First-principles data

According to r²SCAN+rVV10, AgRhTe4 (space group P2/m) has a cell volume of 157.1 Å³, a number of formula units Z of 1 and a volume per atom of 26.18 Å³. According to Stillinger-Weber (force field), ordered Cd$_{0.5}$Zn$_{0.5}$S$_{0.2}$Te$_{0.8}$ (space group Cm) has a unit cell volume (40 atoms) of 1165 Å³. According to WC, YNiIn intermetallic (space group P$\bar{6}$2m) has a unit cell volume (Z = 3) of 173.8 Å³ and a volume per atom of 19.32 Å³. At the PBE+U level, quadruple perovskite ErMn$_4$Cu$_3$O$_{12}$ shows a conventional cell volume (Z = 2) of 406.0 Å³ and a volume per atom of 10.15 Å³.